DFT results

Zr4GaGe3 (Pm) | r2SCAN | ε_2^inter(0.5 eV): 36 | ε_2^inter(0.75 eV): 32 | ε_2^inter(1 eV): 31 | ε_2^inter(1.25 eV): 26 | ε_2^inter(1.5 eV): 23 | ε_2^inter(2 eV): 17
BaV(BF₄)F₆ (Pnma) | r²SCAN shifted to the HSE06 gap | refractive index at 589 nm for light polarized along a: 1.55 | refractive index n_b at 589 nm: 1.55 | c-axis refractive index at 589 nm: 1.56
TlYCu₂F₈ (thallium yttrium copper fluoride) (I422) | r2SCAN | theoretical energy band gap: 1.92 eV
amorphous silicon aluminum boron oxynitride (Al/(Si+Al+B) = 0.24, B/(Si+Al+B) = 0.2, N/(N+O) = 0.49) | r²SCAN with HSE06's shift (remark: a learned potential made the glass) | theoretical Tauc band gap: 5.127 eV | n (λ = 633 nm): 1.754
KEu₂Cl₆ (potassium europium chloride) (P-31m) | r²SCAN+rVV10 | Eu atomic magnetic moment μ(Eu): 6.45 μB
α-KHF₂ | r²SCAN + spin-orbit coupling | valence-band spin splitting: 0.00 meV | valence-band spin-splitting coefficient α: 0.00 eV Å | CB spin splitting: 0.00 meV | spin-splitting parameter α of the conduction band: 0.00 eV Å
In-Ni-Cu compound In₂NiCu (P4/mmm) | r2SCAN | E_f: -0.01 eV/atom
Zn₂Sb₂S₅ (Pnma), no spin | r²SCAN+rVV10 | theoretical energy band gap: 0.96 eV
CsNaTl₂Br₈ (cesium sodium thallium bromide) (I-4) | r²SCAN+rVV10 | average QTAIM charge of Cs: 0.84 e | average QTAIM charge of Na: 0.91 e | average QTAIM charge of Tl: 1.12 e | average QTAIM charge of Br: -0.50 e
RbNaZnTe₂ (rubidium sodium zinc telluride) (C2/c) | AM05 | conduction-band effective mass: 0.19 m_e
C₁₇H₁₇NO (P2₁) | r²SCAN+rVV10 | hole eff. mass (a direction): 3.6 m_e | effective hole mass parallel to b: 24 m_e
Ti₄AlC₂O (P-6m2), on the lattice of Ti4GaC2O | HSE06 | incompressibility: 194 GPa
wurtzite AlN (P63mc), Ca on Al's site next to Si on Al's site | PBE0 | E_bind for (Ca_Al-Si_Al)[2+] from Ca_Al[+] + Si_Al[+] (positive means attraction): -0.08 eV | E_bind for (Ca_Al-Si_Al)[+] from Ca_Al[0] + Si_Al[+] (positive means attraction): 0.35 eV | E_bind for (Ca_Al-Si_Al)[0] from Ca_Al[−] + Si_Al[+] (positive means attraction): 0.69 eV
HfNbAs (hafnium niobium arsenide) (Pnma) | r2SCAN | partial DOS of Hf 5d states at E_F per eV and Hf atom: 0.60 | partial DOS of Nb 4d states at E_F per eV and Nb atom: 0.63 | partial DOS of As 4s states at E_F per eV and As atom: 0.016 | partial DOS of As 4p states at E_F per eV and As atom: 0.087
Cd₂V₂O₇ (cadmium vanadium oxide) (C2/m), hole carriers | HSE06 + spin-orbit coupling | thermopower at 300 K for a doping level of 1e+18 cm⁻³: 634 μV K⁻¹ | thermopower at 300 K for a doping level of 1e+19 cm⁻³: 437 μV K⁻¹ | thermopower at 300 K for a doping level of 1e+20 cm⁻³: 245 μV K⁻¹ | thermopower at 300 K for a doping level of 1e+21 cm⁻³: 101 μV K⁻¹
C₂₀H₁₄F₂ (P2₁/c) | r²SCAN + spin-orbit coupling | valence-band spin splitting: 0.00 meV | valence-band spin-splitting coefficient α: 0.00 eV Å | CB spin splitting: 0.00 meV | spin-splitting parameter α of the conduction band: 0.00 eV Å